We ran linear response in r2SCAN on Ti₈C₂N (C2/m) and found that its total EPC strength is 0.39.
We ran linear response in r2SCAN on Y3Co2B2N3 (I4/mmm) and found that its total EPC strength is 0.11.
When Ti3B2N2 (R-3m) is calculated with linear response in r2SCAN, the total EPC strength is 0.49.